## Pd4Zr2HfSb4 [I-42m], T/K = 600
r2SCAN results
cubic anharmonicity of the forces at classical thermal amplitudes as a percentage of the harmonic term: 21
percentage contribution of four-phonon processes to the scattering of heat-carrying phonons: 6
percentage of κ_lat carried by phonon coherences: 4

## In3TlNa4O8 [R-3m], T/K = 600
r2SCAN results
cubic anharmonicity of the forces at classical thermal amplitudes as a percentage of the harmonic term: 26
percentage contribution of four-phonon processes to the scattering of heat-carrying phonons: 12

## V2CoMg2O8 [Cmce], T/K = 600
r²SCAN+U results
cubic anharmonicity of the forces at classical thermal amplitudes as a percentage of the harmonic term: 21
percentage contribution of four-phonon processes to the scattering of heat-carrying phonons: 8
percentage of κ_lat carried by phonon coherences: 19

## spinel Fe2MnO4 [Fd-3m], T/K = 300
r²SCAN+U results
cubic anharmonicity of the forces at classical thermal amplitudes as a percentage of the harmonic term: 17
percentage contribution of four-phonon processes to the scattering of heat-carrying phonons: 5
percentage of κ_lat carried by phonon coherences: 3